Task: estimate the SevenNet-l3i5 (machine-learned potential) result for LiBaF3 (Pm-3m).
Answer: conventional cell volume 66.88 Å³, number of formula units Z 1 and volume per atom 13.38 Å³

Q: What does DFT-LDA give for alpha-SnO (P4/nmm)?
A: The conventional cell volume (4 atoms) is 67.71 Å³.

Task: estimate the r²SCAN result for Y3Ag3Sb4 (I-43d).
Answer: conventional cell volume (Z = 4) 979.6 Å³

Task: estimate the GFN1-xTB (tight binding) result for WRu8 (I4/mmm).
Answer: conventional cell volume (18 atoms) 259.1 Å³

Q: What does HISS give for YRh2Al2 (Fmmm, orthorhombic)?
A: The conventional cell volume (20 atoms) is 352.7 Å³.

Q: What does GFN1-xTB (tight binding) give for WNb3S7Se (P3m1, trigonal)?
A: The conventional cell volume is 199.3 Å³ and the number of atoms in the cell is 12.

Q: What does HSE give for Hf2V6O19 (I4/m, tetragonal)?
A: The conventional cell volume (Z = 2) is 951.5 Å³ and the volume per atom is 17.62 Å³.

Task: estimate the MACE-MPA-0 (machine-learned potential) result for ScCo2ZnGe2 (P-3m1).
Answer: conventional cell volume 88.49 Å³ and number of atoms in the cell 6

Q: What does WC give for Ag2In (P63/mmc)?
A: The conventional cell volume (Z = 2) is 111.4 Å³ and the volume per atom is 18.57 Å³.

Q: What does PET-MAD-S 1.6+D3(BJ) (machine-learned potential) give for AgNbO3 (silver niobate) (Fd-3m, cubic)?
A: The conventional cell volume (Z = 16) is 1121 Å³ and the volume per atom is 14.01 Å³.

Q: What does BEEF-vdW give for Y2TeS (P63/mmc, hexagonal)?
A: The conventional cell volume is 200.8 Å³ and the number of formula units Z is 2.

Q: What does vdW-DF-C09 give for Hf2ZrS6 (C2/m, monoclinic)?
A: The conventional cell volume is 385.6 Å³ and the number of atoms in the cell is 18.

Task: estimate the rVV10 result for wurtzite InN (P63mc).
Answer: conventional cell volume (4 atoms) 65.32 Å³

Q: What does r²SCAN+U+rVV10 give for CuTcAsO7 (P-1, triclinic)?
A: The conventional cell volume is 242.0 Å³, the number of atoms in the cell is 20 and the volume per atom is 12.10 Å³.

Q: What does r²SCAN give for BaCdO2 (P4/mmm, tetragonal)?
A: The conventional cell volume is 70.36 Å³ and the number of atoms in the cell is 4.

Q: What does rev-vdW-DF2 give for Sr2SbI3 (C2/m)?
A: The conventional cell volume (Z = 4) is 1094 Å³.

Q: What does GGA-PBEsol give for Hf5Se4 (I4/m)?
A: The conventional cell volume (18 atoms) is 369.9 Å³.

Task: estimate the HSE result for Cd7S4Te2Se (Imm2, orthorhombic).
Answer: conventional cell volume 798.4 Å³ and number of formula units Z 2

Task: estimate the GAM result for Mg5CuIn (P4/mmm, tetragonal).
Answer: conventional cell volume 150.6 Å³ and number of atoms in the cell 7

Q: What does r²SCAN+rVV10 give for Ti2WAl (P4/mmm)?
A: The conventional cell volume is 63.95 Å³ and the number of atoms in the cell is 4.

Q: What does HSE give for Ba2MgB2S6 (C2/m, monoclinic)?
A: The conventional cell volume is 500.1 Å³ and the number of atoms in the cell is 22.

Q: What does r²SCAN0 give for Ba7Ca16HgBr48 (Cm, monoclinic)?
A: The conventional cell volume is 5275 Å³, the number of atoms in the cell is 144 and the volume per atom is 36.63 Å³.

Q: What does r²SCAN+rVV10 give for LiTlCl2 (I4/mcm)?
A: The conventional cell volume (16 atoms) is 374.6 Å³ and the volume per atom is 23.41 Å³.

Q: What does rVV10 give for galena (lead sulfide) (Fm-3m, cubic)?
A: The conventional cell volume (Z = 4) is 219.1 Å³ and the volume per atom is 27.38 Å³.

Task: estimate the GGA-PBEsol result for LaNiCuGa (R3m).
Answer: conventional cell volume (hexagonal axes, Z = 3) 220.2 Å³

Q: What does r²SCAN give for Mo2Co3Si4 (Imm2, orthorhombic)?
A: The conventional cell volume is 243.7 Å³ and the number of formula units Z is 2.

Task: estimate the rev-vdW-DF2 result for InAl5Te3Se3 (Cm).
Answer: conventional cell volume (24 atoms) 700.5 Å³ and volume per atom 29.19 Å³

Task: estimate the PET-MAD-S 1.6 (machine-learned potential) result for Ti5NbC2As2 (Amm2, orthorhombic).
Answer: conventional cell volume 276.6 Å³, number of formula units Z 2 and volume per atom 13.83 Å³

Q: What does B3LYP give for NaCl-type strontium oxide?
A: The conventional cell volume (Z = 4) is 140.8 Å³.

Q: What does r²SCAN+D3(BJ) give for AgSb2Te4 (R-3m, rhombohedral)?
A: The conventional cell volume (hexagonal axes) is 624.5 Å³ and the number of formula units Z is 3.

Task: estimate the r²SCAN result for BiOF (bismuth oxyfluoride) (P63mc, hexagonal).
Answer: conventional cell volume (6 atoms) 84.54 Å³

Task: estimate the GGA-PBEsol result for ScZrIn (P63/mmc, hexagonal).
Answer: conventional cell volume 130.5 Å³ and number of formula units Z 2